Crystal  Symmetry  System  Functional  Remark  Result
trigonal Hg₅TeS₄  No. 156  -  r²SCAN+rVV10  -  Hg 5d orbital occupancy per atom 10; occupied Hg 5d band center relative to the Fermi level -7.29 eV; Te 5s orbital occupancy per atom 1.9; occupied Te 5s band center relative to the Fermi level -11.48 eV; Te 5p orbital occupancy per atom 4.9; occupied Te 5p band center relative to the Fermi level -2.67 eV
Li3CaCuN2  Imma  -  r2SCAN  -  shortest Cu–N bond length 1.81 Å; shortest Li–N bond length 1.90 Å; shortest Ca–N bond length 2.47 Å
rhombohedral Ba₆SrZrB₆O₁₈  No. 148  Tb(Sr), at the chemical potential limit most favorable to the defect  r²SCAN with HSE06 band edges  further charges may be stable  ΔEf(q = +1) with the Fermi energy at the VBM -4.01 eV; ΔEf(q = 0) with the Fermi energy at the VBM 0.49 eV
rhombohedral PuTm₃Cs₃S₈  No. 166  -  r²SCAN+rVV10  -  Pu site magnetic moment without 4f moments 4.00 Bohr magnetons
hexagonal Ru₃Y₃Ge₂Si  No. 189  -  r2SCAN  -  unscreened plasma frequency 3.01 eV; Fermi-surface rms average of vF 4.85 ×10⁵ m/s; figure of merit ρ0λ 27.2 ×10⁻¹⁶ Ω m²; smallest principal plasma frequency 1.00 eV; largest principal plasma frequency 5.02 eV; ρλ product along the best axis 9.94 ×10⁻¹⁶ Ω m²
triclinic NiBaB₂O₅  No. 1  -  r²SCAN+U  -  stiffness matrix element C44 42.9 GPa; stiffness matrix element C55 27.7 GPa; stiffness matrix element C66 21.6 GPa; stiffness matrix element C14 11.9 GPa; stiffness matrix element C15 -8.0 GPa; stiffness matrix element C16 -1.6 GPa
tetragonal Co₄ZrHfB₄  No. 123  -  r2SCAN  -  shear modulus G 176 GPa; Young modulus 428 GPa; ν 0.22; volumetric mass density 9.01 g/cm³; bulk modulus 251 GPa; universal anisotropic index 0.31
monoclinic HfO₂  No. 14  Nb(Hf)-Ba(Hf) complex  r2SCAN  -  pair binding energy for Ba(Hf)²⁻ + Nb(Hf)¹⁺ → (Ba(Hf)–Nb(Hf))¹⁻ (energy released on pairing) 0.69 eV; pair binding energy for Ba(Hf)²⁻ + Nb(Hf)⁰ → (Ba(Hf)–Nb(Hf))²⁻ (energy released on pairing) 0.26 eV; pair binding energy for Ba(Hf)²⁻ + Nb(Hf)¹⁻ → (Ba(Hf)–Nb(Hf))³⁻ (energy released on pairing) -0.25 eV
rhombohedral Au₄SrP₂  No. 166  -  PBEsol  -  ΔEf -0.3 eV atom⁻¹
Bi2Fe1.5Al2.5O9  Pbam  random alloy  r²SCAN+U  -  average Fe–O nearest-neighbor distance 1.98 Å; average Al–O nearest-neighbor distance 1.85 Å
Cu3S2  R32  -  PBEsol  -  free-carrier plasma energy averaged over all directions 2.750 eV; unscreened plasma energy in the basal plane 2.830 eV; unscreened plasma frequency along c 2.583 eV; product of resistivity and electron mean free path, averaged over directions 11.26 10⁻¹⁶ Ω m²; ab-plane ρ × λ 11.02 10⁻¹⁶ Ω m²; out-of-plane (c-axis) ρλ product 11.76 10⁻¹⁶ Ω m²
tetragonal Ru₃MoTi₄  No. 123  -  r2SCAN  -  real dielectric function ε1(633 nm) 11; ε″(633 nm) 37
trigonal U₂SbN₂  No. 164  (11-20) slab, 7.6 Å thick layer  LDA  doubtful: it includes the strain energy of another functional's geometry  surface energy γ 1.5 J/m²
maricite-type VMnAgO₄  -  -  r²SCAN+U+rVV10  -  total magnetic moment per atom 0.0 μB/atom
LaYInGa  F-43m  -  r2SCAN  -  Ga 4p projected DOS at the Fermi level (states/eV per Ga atom) 0.23
Sr2FeAlO6  P4/mmm  -  r²SCAN+U  -  Sr 4d projected DOS at the Fermi level (states/eV per Sr atom) 0.026; Fe 3d projected DOS at the Fermi level (states/eV per Fe atom) 0.096; Al 3p projected DOS at the Fermi level (states/eV per Al atom) 0.006; O 2p projected DOS at the Fermi level (states/eV per O atom) 0.42